Simulation summary

C10H10F2S2 (P-1) was studied in r²SCAN+rVV10, where its dE_g/dP equals -108 meV/GPa, its calculated band-gap deformation potential dE_g/d ln V equals 1.28 eV, its calculated slope of the minimum direct gap vs. ln(V/V0) equals 1.32 eV and its bulk modulus equals 11.9 GPa.
LaInO3 (Imma) was studied in DFT (r2SCAN), where its dE_g/dP equals 52.2 meV/GPa, its calculated band-gap deformation potential dE_g/d ln V equals -7.75 eV, its calculated slope of the minimum direct gap vs. ln(V/V0) equals -6.24 eV and its bulk modulus equals 148 GPa.